compound & space group & case & theory & coefficient of the T-linear term in the electronic heat capacity [mJ/(mol K²)] & lab value \\
\hline
Ruddlesden–Popper O7Ru2Sr3 & I4/mmm & strained +5.4% in shear between [110] and [001] & PBEsol+DMFT & 60.71 & unstrained O7Ru2Sr3 (Ccce): Sommerfeld coefficient 220 mJ/(mol K²) (zero field, specific heat) \\
orthorhombic Co3LaPd2 & Cmmm & ε_[010] = -3%, uniaxial & PBEsol+DMFT & 159.54 & - \\
tetragonal CoMoPt2 & P4/mmm & - & PBEsol+DMFT & 23.684 & - \\
tetragonal BaGe3Rh & I4mm & (100) slab, slab thickness = 4.5 Å & PBEsol+DMFT & 11.070 & - \\
Hf2NbCN2 & Imm2 & - & PBEsol+DMFT & 4.650 & - \\
hexagonal Ga5IrTi3 & P-62m & in the Zr3IrGa5 lattice & PBEsol+DMFT & 17.091 & - \\
orthorhombic RhSn2 & Cmce & ε_[100] = -1%, uniaxial & PBEsol+DMFT & 2.106 & - \\
tetragonal CoNi4Si3Y2 & P-4m2 & - & PBEsol+DMFT & 43.45 & - \\